{"compound": "Y3AgZn", "space_group": "Cmcm", "method": "r2SCAN meta-GGA", "DOS at the Fermi level [per eV per atom]": 0.74}
{"compound": "monoclinic Y6Sb2Te3Se", "space_group": "C2/m, No. 12", "method": "r²SCAN+rVV10", "DOS at the Fermi level [per eV per atom]": 0.37}
{"compound": "cubic Zr3Al2O", "space_group": "P4132, No. 213", "method": "r2SCAN meta-GGA", "DOS at the Fermi level [per eV per atom]": 0.30}
{"compound": "BaRhGe", "space_group": "P4/nmm", "method": "r²SCAN+rVV10", "DOS at the Fermi level [per eV per atom]": 0.43}
{"compound": "tetragonal YAg4Zn2", "space_group": "I4/mmm, No. 139", "method": "r2SCAN meta-GGA", "DOS at the Fermi level [per eV per atom]": 0.48}
{"compound": "monoclinic La3Ni2Ge4", "space_group": "C2/m, No. 12", "method": "r2SCAN meta-GGA", "DOS at the Fermi level [per eV per atom]": 0.57}
{"compound": "MgIrCuIn", "space_group": "F-43m", "method": "r2SCAN meta-GGA", "DOS at the Fermi level [per eV per atom]": 0.39}
{"compound": "Ca2RhGe", "space_group": "Amm2", "method": "r2SCAN meta-GGA", "DOS at the Fermi level [per eV per atom]": 0.52}